Simulation summary

Q: What does DFT-PBEsol give for tetragonal In2Si (I4/mcm)?
A: The unit cell volume (Z = 4) is 266.9 Å³ and the volume per atom is 22.24 Å³.

Q: What does DFT-r2SCAN give for tetragonal Cr5B2 (I4/mcm)?
A: The unit cell volume is 565.0 Å³ and the number of formula units Z is 8.

Task: estimate the MS0 result for hexagonal NpCl3 (P63/m) (remark: doubtful: the run may have ended in a false, metastable or unconverged electronic or spin state).
Answer: unit cell volume 200.6 Å³ and number of formula units Z 2

Task: estimate the DFT-r2SCAN result for CeCu2Si2 (I4/mmm).
Answer: unit cell volume 161.2 Å³ and number of atoms in the cell 10

Q: What does DFT-r2SCAN give for CdCN2 (I-42d)?
A: The unit cell volume is 534.7 Å³, the number of atoms in the cell is 32 and the volume per atom is 16.71 Å³.

Q: What does r2SCAN+rVV10 give for monoclinic Sr2SnGeN (P21/m)?
A: The unit cell volume is 250.6 Å³ and the number of atoms in the cell is 10.

Task: estimate the DFT-r2SCAN result for trigonal Fe7SnAl4 (P-3m1).
Answer: unit cell volume (Z = 1) 157.7 Å³ and volume per atom 13.14 Å³

Task: estimate the DFT-r2SCAN result for Sc2HfIr3 (P4/mmm).
Answer: unit cell volume 101.6 Å³ and number of formula units Z 1

Q: What does DFT-r2SCAN give for tetragonal LiUN2 (I41/amd)?
A: The unit cell volume is 213.6 Å³, the number of formula units Z is 4 and the volume per atom is 13.35 Å³.

Task: estimate the DFT-r2SCAN result for monoclinic LiFe3O5 (P21).
Answer: unit cell volume 232.0 Å³, number of formula units Z 2 and volume per atom 12.89 Å³

Task: estimate the PET-OMAD-S (machine-learned potential) result for rutile TiO2 (P42/mnm).
Answer: unit cell volume 61.89 Å³ and number of atoms in the cell 6

Task: estimate the DFT-r2SCAN result for Pt8Al (Cmmm).
Answer: unit cell volume 542.2 Å³ and number of formula units Z 4